Fe2O3(OH) (C2/m) was studied in r2SCAN+U, where its magnetic moment equals 0.00 μB per atom.
the Ca-Pt-Ag compound Ca$_2$PtAg (Fm$\bar{3}$m) was studied in r2SCAN meta-GGA, where its magnetic moment equals 0.00 μB per atom.
libethenite (copper hydroxyphosphate) was studied in r2SCAN meta-GGA, where its magnetic moment equals 0.00 μB per atom.
Within r2SCAN+rVV10, TcOF$_2$ (Cc) is found to have a magnetic moment of 0.00 μB per atom.
Within DFT (PBE), the lanthanum nitride LaN$_3$ (Fmmm) is found to have a magnetic moment of 0.00 μB per atom.
the actinium ruthenium silicide AcRuSi (P4/nmm) was studied in r2SCAN meta-GGA (remark: the magnetic order is undecided), where its magnetic moment equals 0.03 μB per atom.
Within r2SCAN+D4, bismuth oxide (Bi$_2$O$_3$) (C2) is found to have a magnetic moment of 0.00 μB per atom.
Within r2SCAN+rVV10, SiB2O5 (R32) is found to have a magnetic moment of 0.00 μB per atom.
Within r2SCAN meta-GGA, the lanthanum ruthenium silicide LaRuSi$_2$ (Cmcm) is found to have a magnetic moment of 0.00 μB per atom.
SrPtH4 (Immm) was studied in DFT (PBEsol), where its magnetic moment equals 0.00 μB per atom.
the barium nickel rhodium nitride Ba$_2$NiRhN$_2$ (Pmmm) was studied in r2SCAN meta-GGA, where its magnetic moment equals 0.00 μB per atom.
Within r2SCAN+rVV10, the strontium palladium antimonide SrPdSb (Pnma) is found to have a magnetic moment of 0.00 μB per atom.
K2TeI2Cl4 (I4/m) was studied in r2SCAN meta-GGA, where its magnetic moment equals 0.00 μB per atom.
1T-tantalum disulfide was studied in vdW-DF3-opt2, where its magnetic moment equals 0.00 μB per atom.
the sodium lithium antimonide NaLi$_2$Sb (I$\bar{4}$m2) was studied in r2SCAN meta-GGA, where its magnetic moment equals 0.00 μB per atom.
Li2ZnGeO4 (I-4m2) was studied in r2SCAN meta-GGA, where its magnetic moment equals 0.00 μB per atom.
the molybdenum rhodium arsenide MoRhAs (Pnma) was studied in r2SCAN meta-GGA, where its magnetic moment equals 0.00 μB per atom.
Within DFT (PBE), the scandium iron antimonide Sc$_5$Fe$_2$Sb (I4/mcm) is found to have a magnetic moment of 0.00 μB per atom.
the rubidium arsenide Rb$_3$As$_7$ (Cm) was studied in HSEsol, where its magnetic moment equals 0.00 μB per atom.
the lithium gold chloride Li$_2$AuCl$_3$ (R$\bar{3}$m) was studied in r2SCAN+D4, where its magnetic moment equals 0.00 μB per atom.
MnRuSi (P-62m) was studied in r2SCAN meta-GGA, where its magnetic moment equals 1.35 μB per atom.
Within r2SCAN meta-GGA, yttrium tungstate (Y$_2$W$_3$O$_{12}$) (R32) is found to have a magnetic moment of 0.00 μB per atom.
YTe2 (P4/nmm) was studied in DFT (PBEsol), where its magnetic moment equals 0.00 μB per atom.
Within HSE06+D3, hematite (ferric oxide) is found to have a magnetic moment of 0.00 μB per atom. In experiments on Fe2O3 (R-3c), the saturation moment per atom is 0.002 μB (α (hematite), in a saturating field, along perpendicular to [111], weak ferromagnetic moment of canted antiferromagnet).
Within r2SCAN+rVV10, the nickel manganese sulfide NiMnS$_2$ (Pmc2$_1$) is found to have a magnetic moment of 0.75 μB per atom.
the lutetium rhodium arsenide LuRh$_2$As$_2$ (I4/mmm) was studied in r2SCAN meta-GGA, where its magnetic moment equals 0.00 μB per atom.
Within r2SCAN+rVV10, spinel cadmium gallate (Fd$\bar{3}$m) is found to have a magnetic moment of 0.00 μB per atom.
the thorium tin telluride Th$_2$SnTe (Fm$\bar{3}$m) was studied in r2SCAN+rVV10, where its magnetic moment equals 0.34 μB per atom.
Within r2SCAN meta-GGA, niobium monoboride (NbB) (P6$_3$/mmc) is found to have a magnetic moment of 0.00 μB per atom.
Within r2SCAN meta-GGA, LiLa4RhO8 (Cmmm) is found to have a magnetic moment of 0.00 μB per atom.
the Y-Au-Sn compound YAu$_2$Sn (Fm$\bar{3}$m) was studied in DFT (PBE), where its magnetic moment equals 0.00 μB per atom.
Eu$_3$Ta$_2$O$_3$N$_4$ (I4/mmm) was studied in DFT (PBE), where its magnetic moment equals 1.58 μB per atom.